Within r2SCAN meta-GGA, Ti8AlC4 (I4/m) is found to have a DOS at EF of 0.59 per eV per atom.